Zr3Co2RhGa3 [P-62m] was studied in r²SCAN, where its Néel point equals 322 K, its magnetic transition temperature (MFA) equals 443 K, its Weiss temperature equals 157 K, its magnon band width equals 288 meV and its fastest spin-wave speed equals 77 km s⁻¹.
Within r²SCAN, the (001) face of SrAl4 [I4/mmm] (terminated by half a layer of Sr, with Al beneath) is found to have a Δz of surface Sr (positive away from the slab center) of -0.09 Å.
Within HSE06, ordered Ga0.75Al0.25N [Cm] is found to have a computed bandgap of 3.71 eV. Measurements on Ga0.75Al0.25N (alloy) find an optical gap of 4.2 eV (film, nanostructure, 10 K, approximate absorption edge, waveguide layer in GaN quantum dot heterostructure, photoluminescence excitation).
Within LDA, Ca2ScTaO6 [Fm-3m] is found to have a highest Γ-point phonon frequency of the simulation cell of 935.8 1/cm.
MnPt12Sn3 [P4/mmm] was studied in r²SCAN, where its D(EF) with spin-orbit interaction equals 0.45 per eV per atom.
Within r²SCAN, the (001) face of CoNi2 [Immm] (Ni-terminated, with Co beneath) is found to have a directionally averaged tensile surface stress of 2.0 N/m.
BaHfZnAs3 [P2_1/m] was studied in r²SCAN+rVV10, where its σ_abs/V for a small spherical nanoparticle in water at λ = 400–700 nm equals 15 μm²/μm³ and its σ_abs/V for a small spherical nanoparticle in water at λ = 700–1350 nm equals 7.0 μm²/μm³.
Within r²SCAN+U shifted to the HSE06 gap, Li2ZnCoF6 [R3] is found to have an E_onset (direct absorption, α = 1/μm) of 6.31 eV, a computed onset energy in excess of the band gap Eg of 1.08 eV, an E_onset (direct absorption, α = 10/μm) of 7.99 eV, an α_dir(589 nm) of 0.00 per μm and a limiting efficiency of a 0.5-micrometre-thick solar cell based on the direct absorption spectrum of 0.0 %.